- tetragonal CaPd₂Si₂ [I4/mmm, #139]: r2SCAN magnetic moment 0.00 μB per formula unit
- trigonal Pb₃ZnGe₅O₁₄ [P321, #150]: PBEsol magnetic moment 0.00 μB per formula unit